DFT results

r2SCAN+rVV10 with dielectric-dependent hybrid r2SCAN band edges predicts that the HgCdTe<sub>2</sub> (100) [zincblende (110)]/ZnSnSb<sub>2</sub> (110) interface, fit 2 (remark: not checked against measurements) has a valence offset (film less substrate) of -0.57 eV and a conduction offset (film less substrate) of -0.39 eV.

r2SCAN+rVV10 with HSE06 band edges gives the MgI<sub>2</sub> (0001)/SrCaGe (001) interface a valence offset (film less substrate) of -3.86 eV and a conduction offset (film less substrate) of -0.576 eV.

r2SCAN+rVV10 with HSE06 band edges gives the CeO<sub>2</sub> (110)/SrTiO<sub>3</sub> (110) interface a valence offset (film less substrate) of -0.01 eV and a conduction offset (film less substrate) of 0.13 eV.

r2SCAN+rVV10 with HSE06 band edges gives the SrBi<sub>2</sub>Ta<sub>2</sub>O<sub>9</sub> (100)/SrHfO<sub>3</sub> (010) interface a valence offset (film less substrate) of 0.35 eV and a conduction offset (film less substrate) of -1.65 eV.

r2SCAN+rVV10 with HSE06 band edges predicts that the SnSe<sub>2</sub> (0001)/CaF<sub>2</sub> (111) interface has a valence offset (film less substrate) of 2.99 eV and a conduction offset (film less substrate) of -5.24 eV.

r2SCAN+rVV10 with HSE06 band edges gives the LiF (100)/ThO<sub>2</sub> (111) interface a valence offset (film less substrate) of -2.99 eV and a conduction offset (film less substrate) of 2.83 eV.

r2SCAN+rVV10 with HSE06 band edges predicts that the LiH (100)/Cs<sub>2</sub>O (10-14) interface, fit 2 has a valence offset (film less substrate) of -0.546 eV and a conduction offset (film less substrate) of 1.15 eV.

r2SCAN+rVV10 with HSE06 band edges predicts that the Gd<sub>3</sub>NbO<sub>7</sub> (010)/MnS (100) interface (remark: 4f levels left out) has a valence offset (film less substrate) of -1.04 eV and a conduction offset (film less substrate) of 0.40 eV.

r2SCAN+rVV10 with HSE06 band edges predicts that I-42d CdGeAs2(100) on Pnma CsPbBr3(010) has a valence offset (film less substrate) of 0.201 eV and a conduction offset (film less substrate) of -1.01 eV.

r2SCAN+rVV10 with HSE06 band edges gives the GdTaO<sub>4</sub> (001)/BeSe (110) interface (remark: 4f levels left out) a valence offset (film less substrate) of -3.83 eV and a conduction offset (film less substrate) of -1.56 eV.

r2SCAN+rVV10 with HSE06 band edges predicts that the hexagonal BN (0001)/BaZnO<sub>2</sub> (10-10) interface has a valence offset (film less substrate) of 0.38 eV and a conduction offset (film less substrate) of 1.91 eV.

r2SCAN+rVV10 with HSE06 band edges gives the InSb (110)/tetragonal BaTiO<sub>3</sub> (110) interface a valence offset (film less substrate) of 2.98 eV and a conduction offset (film less substrate) of -0.21 eV.

r2SCAN+rVV10 with HSE06 band edges gives the BaMg<sub>2</sub>P<sub>2</sub> (0001)/rhombohedral Ga<sub>2</sub>O<sub>3</sub> (0001) interface a valence offset (film less substrate) of 3.23 eV and a conduction offset (film less substrate) of 0.36 eV.

r2SCAN+rVV10 with HSE06 band edges gives the hexagonal BN (0001)/Si (111) interface a valence offset (film less substrate) of -1.73 eV and a conduction offset (film less substrate) of 2.67 eV.

r2SCAN+rVV10 with HSE06 band edges gives the BeS (110)/Mg<sub>2</sub>Sn (110) interface a valence offset (film less substrate) of -3.10 eV and a conduction offset (film less substrate) of 0.93 eV.

r2SCAN+rVV10 with HSE06 band edges gives the CdBr<sub>2</sub> (0001) [4H polytype]/AgInS<sub>2</sub> (101) interface a valence offset (film less substrate) of -1.74 eV and a conduction offset (film less substrate) of 0.69 eV.

r2SCAN+rVV10 with HSE06 band edges predicts that P2/c MgWO4(110) on P43212 ZnP2(001) has a valence offset (film less substrate) of -3.80 eV and a conduction offset (film less substrate) of -1.11 eV.

r2SCAN+rVV10 with HSE06 band edges predicts that the Ca<sub>4</sub>As<sub>2</sub>O (001)/SrS<sub>2</sub> (001) interface has a valence offset (film less substrate) of 1.12 eV and a conduction offset (film less substrate) of 0.61 eV.

r2SCAN+rVV10 with HSE06 band edges gives the YN (100)/cubic LaAlO<sub>3</sub> (100) interface a valence offset (film less substrate) of 3.02 eV and a conduction offset (film less substrate) of -0.78 eV.

r2SCAN+rVV10 with HSE06 band edges gives the CuGaS<sub>2</sub> (110)/Cu<sub>2</sub>SnS<sub>3</sub> (010) interface a valence offset (film less substrate) of -0.597 eV and a conduction offset (film less substrate) of 0.984 eV.

r2SCAN+rVV10 with HSE06 band edges predicts that the Ga<sub>2</sub>Te<sub>5</sub> (101)/SrZn<sub>2</sub>As<sub>2</sub> (10-11) interface has a valence offset (film less substrate) of -1.14 eV and a conduction offset (film less substrate) of -0.729 eV.

r2SCAN+rVV10 with HSE06 band edges predicts that P42/mnm SnO2(110) on Pnma Sn2S3(001) has a valence offset (film less substrate) of -2.53 eV and a conduction offset (film less substrate) of -0.90 eV.

r2SCAN+rVV10 with HSE06 band edges predicts that F-43m AlP(110) on R-3 NaBiO3(0001) has a valence offset (film less substrate) of 1.03 eV and a conduction offset (film less substrate) of 0.67 eV.

r2SCAN+rVV10 with HSE06 band edges gives Fm-3m MgS(100) on Imma Ca3GeO(121) a valence offset (film less substrate) of -3.62 eV and a conduction offset (film less substrate) of -0.40 eV.

r2SCAN+rVV10 with HSE06 band edges predicts that the La<sub>2</sub>Si<sub>2</sub>O<sub>7</sub> (100)/BaAgSb (0001) interface has a valence offset (film less substrate) of -5.11 eV and a conduction offset (film less substrate) of 1.49 eV.

r2SCAN+rVV10 with HSE06 band edges predicts that the Sr<sub>2</sub>Ta<sub>2</sub>O<sub>7</sub> (010)/Sb<sub>2</sub>AsS<sub>2</sub> (20-1) interface has a valence offset (film less substrate) of -2.57 eV and a conduction offset (film less substrate) of 1.18 eV.

r2SCAN+rVV10 with HSE06 band edges predicts that the SrBi<sub>2</sub>O<sub>4</sub> (100)/AgInS<sub>2</sub> (101) interface has a valence offset (film less substrate) of -1.58 eV and a conduction offset (film less substrate) of 0.502 eV.

r2SCAN+rVV10 with HSE06 band edges gives the AgGaS<sub>2</sub> (101)/Si (111) interface, fit 2 a valence offset (film less substrate) of -1.11 eV and a conduction offset (film less substrate) of 0.0440 eV.

r2SCAN+rVV10 with HSE06 band edges gives Pbam Pb3O4(100) on P21/m HfS3(001) a valence offset (film less substrate) of 0.51 eV and a conduction offset (film less substrate) of 0.31 eV.

r2SCAN+rVV10 with HSE06 band edges gives the HfSe<sub>3</sub> (101)/Sb<sub>2</sub>Se<sub>3</sub> (100) interface a valence offset (film less substrate) of 0.20 eV and a conduction offset (film less substrate) of -0.32 eV.

r2SCAN+rVV10 with HSE06 band edges gives the AlInP<sub>2</sub> (100) [zincblende (110)]/K<sub>3</sub>Bi (10-10) interface a valence offset (film less substrate) of -0.736 eV and a conduction offset (film less substrate) of 1.28 eV.

r2SCAN+rVV10 with HSE06 band edges predicts that the B<sub>6</sub>P (01-12)/CuGaS<sub>2</sub> (101) interface has a valence offset (film less substrate) of -0.590 eV and a conduction offset (film less substrate) of 0.429 eV.